Computed values

Compound  Space group  System  Theory  Remark  Result
TiMnSr2O6  Fm-3m  for T = 600 K  r2SCAN+U  -  cutoff frequency for 50% of the phonon heat transport 150 1/cm; cutoff frequency for 90% of the phonon heat transport 379 1/cm
CH9Cl2N5  P2_1/c  -  r2SCAN+rVV10  -  C-site V_zz 2.49 ×10²¹ V/m²; C quadrupolar asymmetry parameter η_Q 0.31
AgMg2Sc(100) surface  F-43m  outermost layer a half-occupied layer of ScMg, subsurface MgAg  DFT (r2SCAN)  -  electron work function 3.33 eV
Al3RuY3Ge2  P-62m  -  DFT (r2SCAN)  -  formation energy -0.87 eV/atom
Tc2InBa3O9  P6_3/mmc  -  DFT (r2SCAN)  -  formation energy -2.38 eV/atom
Cu5Pt6Hf  Cmmm  -  DFT (r2SCAN)  -  absorption cross section per particle volume (C_abs/V) for a small sphere immersed in water, 400 to 700 nm 14 μm²/μm³; absorption cross section per particle volume (C_abs/V) for a small sphere immersed in water, 700 to 1350 nm 4.9 μm²/μm³
wurtz-stannite CdCu2SiSe4  -  -  DFT (r2SCAN)  -  elastic constant C44 21.4 GPa; elastic constant C55 22.7 GPa; elastic constant C66 24.4 GPa
C22H15I2O6P  P1  -  rVV10  -  formation energy -0.33 eV/atom
Mo6HfP4  P-6m2  at 1.5 GPa  DFT (r2SCAN)  -  lattice constant a 7.571 Å; unit cell dimension c 3.246 Å; crystal density 9.050 g/cm^3; ⟨d_NN⟩ 2.486 Å; shortest Mo nearest-neighbour distance 2.423 Å; longest Mo–neighbour distance in the first coordination sphere 2.893 Å
CuAg3Cl4  I-42m  biaxially strained by +3.6% in the (100) plane  hybrid DFT (HSE06)  -  calculated minimum direct energy gap 2.119 eV; E(ε) − E(0) 2.885 meV/atom; mean biaxial stress (tension positive) 0.502 GPa
zircon-type ScAsO4  I41/amd  -  DFT (r2SCAN)  -  ab-plane effective electron mass 0.62 m₀; effective electron mass in the c direction 0.56 m₀
TlNiS2O8  C2/m  -  r2SCAN+U  -  size of the spin moment per nickel atom with spin-orbit interaction included 1.47 μ_B; spin contribution to the total magnetic moment with SOC 1.00 μB per formula unit
ordered CdTe0.25Se0.75  R3m  Ho dopant on a Cd site, 3a site at x = 0, y = 0, z = 0.49, growth conditions giving the lowest defect formation energy  r2SCAN+rVV10 with HSE06 band edges  -  defect formation energy of the +1 charge state for E_F at the valence band edge 0.17 eV; defect formation energy of the 0 charge state for E_F at the valence band edge 1.07 eV
beta-Ga2O3  C2/m  pair made of the O self-interstitial and an In dopant on a Ga site  hybrid DFT (HSE06)  shallow levels aren't counted  min. stable charge state -2 e
SrAl4S7  C2/c  +2% uniaxial strain along [010], other dimensions held  hybrid DFT (HSE06)  -  calculated band gap E_g 3.77 eV
AuIrTi4(110) surface  P4/mmm  8.6 Å thin film  PET-MAD-S 1.6 (machine-learned potential)  -  surface energy 2.14 J m⁻²
ZrTi2N3  P4/nmm  -  DFT (r2SCAN)  -  formation energy -1.89 eV/atom
Pb3O(OH)2I2  C2/m  -  DFT (r2SCAN)  -  vibrational free energy at 50 K 81 meV/atom; vibrational free energy at 100 K 74 meV/atom; vibrational free energy at 200 K 50 meV/atom; vibrational free energy at 298 K 17 meV/atom; vibrational free energy at 600 K -121 meV/atom; vibrational free energy at 1000 K -360 meV/atom
Cs3Ag2I  P4/mmm  -  SCAN  -  calculated minimum direct energy gap 1.380 eV
Pnma TlAgTe(100) on Fm-3m PbPo(111)  -  -  r2SCAN+rVV10  -  W_sep 0.72 J m⁻²; minimum interfacial distance 3.31 Å; interface dipole Δ -0.10 eV
LuKGe2O6  C2/c  -  r2SCAN shifted to the HSE06 gap  -  refractive index n for 589 nm light polarised at 14° to the c axis 1.73; refractive index along the b axis at 589 nm 1.76; n (λ = 589 nm, E at 28° to a) 1.77
C2NF3  P2_1/c  -  HSE06+D3  -  calculated band gap E_g 8.78 eV
ZnCs2Se2  Ibam  neutral Se vacancy  hybrid DFT (HSE06)  -  net magnetic moment of the vacancy supercell relative to the pristine supercell 0.00 μ_B
Pt2Sn3S7Se3  P3m1  -  r2SCAN+rVV10  -  calculated minimum direct energy gap 1.191 eV
α-Al2O3  -  Cl dopant on an O site  hybrid DFT (HSE06)  the host may rearrange around Cl_O(-1)  transition level ε(+/-) measured from the VBM 7.79 eV; transition level ε(+/-) measured down from the CBM 0.32 eV
InZn2AgS4  I-42m  electrons as charge carriers  HSE06 with spin–orbit coupling  -  Seebeck coefficient (1e+18 cm⁻³ doping, 600 K) -372 μV K⁻¹; Seebeck coefficient (1e+19 cm⁻³ doping, 600 K) -185 μV K⁻¹; Seebeck coefficient (1e+20 cm⁻³ doping, 600 K) -59 μV K⁻¹
Co3Ca2O8  P6_3mc  -  r2SCAN+U  -  mean atoms-in-molecules (AIM) charge on Ca 1.59 e; mean atoms-in-molecules (AIM) charge on Co 1.67 e; mean atoms-in-molecules (AIM) charge on O -1.02 e
PtLa3K3O8  R-3m  -  DFT (r2SCAN)  -  V/N 18.2 Å³ per atom
ordered Ge0.25Si0.75  P-4m2  Si vacancy, 1c site (0.5, 0.5, 0.5)  r2SCAN with HSE06 band edges  further charges may be stable  zero-phonon line for electron capture in charge state 0 0.48 eV
LiNiPaS3  P21/m  -  r2SCAN shifted to the HSE06 gap  -  refractive index n for 589 nm light polarised at 4° to the c axis 3.21; refractive index at 589 nm nearly normal to the bc plane 2.70; refractive index along the b axis at 589 nm 3.10
Ta3Te5  C2/m  -  r2SCAN+rVV10  -  crystal density 9.22 g/cm^3; E_hull (compound itself excluded from the hull) 9 meV/atom; cohesive energy per atom 5.10 eV/atom; electronic density of states at the Fermi level N(E_F) 0.32 per eV per atom
cubic Dy2O3  -  P dopant on a Dy site, 24d site (0.28, 0, 0.25), growth conditions most favorable to the defect  r2SCAN with HSE06 band edges  further charges may be stable  defect formation energy of the +2 charge state for E_F at the valence band edge -3.84 eV; defect formation energy of the +1 charge state for E_F at the valence band edge 0.68 eV; defect formation energy of the 0 charge state for E_F at the valence band edge 3.52 eV